Compound; Space group; Theory; Result
3R-CuRhO2; -; HSE06; unit cell volume (hexagonal axes, 12 atoms) 139.8 Å³
B33 NiTi; -; PBEsol; "cell volume V 106.2 Å³; number of atoms in the cell 8"
NbIr3; Pm-3m; PBE; "cell volume V 60.12 Å³; number of atoms in the cell 4; volume per atom 15.03 Å³"
monoclinic U3HfN4; P2/c; r²SCAN; volume of the unit cell (Z = 2) 221.0 Å³
rhombohedral CoMn2TiO6; R3; PBEsol; "unit-cell volume (hexagonal axes, Z = 3) 287.0 Å³; volume per atom 9.566 Å³"
Cs2Rb3LiF6; C2; PBEsol; "volume of the conventional unit cell (24 atoms) 538.0 Å³; volume per atom 22.41 Å³"
rhombohedral magnesium titanium trioxide (MgTiO3); R3m; r²SCAN; "cell volume V (hexagonal axes) 176.1 Å³; number of atoms in the cell 15"
orthorhombic Pt2CuZn; Pmmm; r²SCAN; volume of the unit cell (Z = 1) 55.17 Å³
cubic NaZnAl3As4; P-43m; r²SCAN; "unit cell volume 199.0 Å³; number of atoms in the cell 9; volume per atom 22.11 Å³"
Ba3Co2FeO8; P1; r²SCAN+U; unit-cell volume (14 atoms) 200.3 Å³
tetragonal Sr3In2O5Se; P4/mmm; HSE12s; "unit-cell volume 189.2 Å³; number of atoms in the cell 11"
cubic Mn2NbAl; Fm-3m; r²SCAN; cell volume (16 atoms) 240.6 Å³
WSi2O6; C2/c; r²SCAN+U; "cell volume V 905.0 Å³; number of formula units Z 8"
Sr3Pd3Ga2Sn; Ima2; SevenNet-l3i5 (machine-learned potential); "volume of the unit cell 851.0 Å³; number of formula units Z 4; volume per atom 23.64 Å³"
tetragonal ordered Si1.5Ge0.5C; I-4m2; PET-OMat-S (machine-learned potential); "volume of the conventional unit cell 161.4 Å³; number of atoms in the cell 12; volume per atom 13.45 Å³"
tetragonal LaPtGeN; P4/nmm; r²SCAN; "cell volume V 140.9 Å³; number of formula units Z 2; volume per atom 17.61 Å³"
rhombohedral SrMgSSe; R3m; r²SCAN; "cell volume (hexagonal axes) 285.8 Å³; number of formula units Z 3"
tetragonal WSi; P4/mmm; r²SCAN; "unit cell volume 112.3 Å³; number of formula units Z 4; volume per atom 14.04 Å³"
monoclinic magnesium carbodiimide (MgCN2); C2/m; LDA; "cell volume (8 atoms) 83.27 Å³; volume per atom 10.41 Å³"
L12 Pt3Sn; -; rVV10; "unit cell volume 69.52 Å³; number of atoms in the cell 4; volume per atom 17.38 Å³"
orthorhombic Nd3Ni2Sn7; Cmmm; r²SCAN; "unit cell volume 576.0 Å³; number of formula units Z 2"
monoclinic SbInSe2Te; Cm; LDA; "unit-cell volume (Z = 4) 531.9 Å³; volume per atom 26.59 Å³"
tetragonal Ti5WGa2; I4/mmm; PBEsol; "unit-cell volume 250.1 Å³; number of formula units Z 2; volume per atom 15.63 Å³"
S18Cl2; C2; r²SCAN+D4; volume of the unit cell (Z = 2) 1066 Å³
Ca2CuO2F2; I4/mmm; r²SCAN; "unit-cell volume 173.5 Å³; number of formula units Z 2; volume per atom 12.39 Å³"
orthorhombic SrZn(CN2)2; Cmcm; r²SCAN; "volume of the conventional unit cell 457.9 Å³; number of atoms in the cell 32; volume per atom 14.31 Å³"
rhombohedral Pb2HgSn2S5; R-3m; r²SCAN; conventional cell volume (hexagonal axes, Z = 3) 737.6 Å³
elpasolite K2NaCrF6; -; r²SCAN+U; conventional cell volume (40 atoms) 559.2 Å³
tetragonal Ca5AuGa2; I4/mcm; r²SCAN; "unit cell volume 913.0 Å³; number of atoms in the cell 32"
hexagonal VIr3; P63/mmc; r²SCAN+SOC; volume of the unit cell (8 atoms) 110.2 Å³
monoclinic IrPt3Si4; Pm; PBE; "volume of the unit cell 120.7 Å³; number of atoms in the cell 8"
trigonal Ga7AlTe3Se5; P3m1; PET-OMAD-S+D3(BJ) (machine-learned potential); "volume of the unit cell 396.6 Å³; number of formula units Z 1; volume per atom 24.79 Å³"